Simulation summary

According to DFT-r2SCAN, orthorhombic BGaAl3As5 (Imm2) has a conventional cell volume (20 atoms) of 419.2 Å³.
At the DFT-PBEsol level, hexagonal TaTiN2 (P-6) shows a conventional cell volume (Z = 3) of 128.4 Å³.
At the DFT-r2SCAN level, cubic ordered CdSe0.25S0.75 (P-43m) shows a conventional cell volume of 210.8 Å³ and a number of atoms in the cell of 8.
At the DFT-r2SCAN level, MgSnPbBr6 (P312) shows a conventional cell volume (9 atoms) of 288.6 Å³.
According to DFT (LDA), Cu2In2Te3S (C2) has a conventional cell volume of 417.6 Å³, a number of atoms in the cell of 16 and a volume per atom of 26.10 Å³.
According to DFT (LDA), CaGe (Cmcm) has a conventional cell volume of 184.4 Å³, a number of formula units Z of 4 and a volume per atom of 23.05 Å³.
According to DFT-PBEsol, tetragonal HfAg (P4/nmm) has a conventional cell volume of 74.96 Å³ and a number of atoms in the cell of 4.
At the r²SCAN+rVV10 level, trigonal PbPtI6 (P-31c) shows a conventional cell volume of 639.7 Å³ and a number of atoms in the cell of 16.
At the PET-OMat-S (machine-learned potential) level, monoclinic Ag4Al3 (C2/m) shows a conventional cell volume of 237.2 Å³ and a number of formula units Z of 2.
At the DFT-r2SCAN level, rhombohedral LaPdAs2 (R-3m) (remark: doubtful: it relaxed to a cell whose proportions differ from the given one's by over 8%) shows a conventional cell volume (hexagonal axes, Z = 3) of 259.5 Å³.
According to DFT-HSE06, rhombohedral ordered CaS0.5Te0.5 (R-3m) has a conventional cell volume (hexagonal axes) of 330.9 Å³ and a number of atoms in the cell of 12.
According to PBE+U, Mn7CdO12 (Im-3) has a conventional cell volume (Z = 2) of 421.2 Å³ and a volume per atom of 10.53 Å³.
According to DFT-r2SCAN, monoclinic Ba(OH)2·H2O (Pm) has a conventional cell volume of 84.24 Å³ and a number of formula units Z of 1.
According to DFT-PBEsol, orthorhombic KPtIr2O6 (Cmmm) has a conventional cell volume (Z = 2) of 237.8 Å³.
At the DFT-r2SCAN level, orthorhombic Y2Ni7P4 (Pmn2_1) shows a conventional cell volume (Z = 2) of 341.9 Å³.
According to optB86b-vdW, B2 ruthenium aluminide has a conventional cell volume (2 atoms) of 26.78 Å³.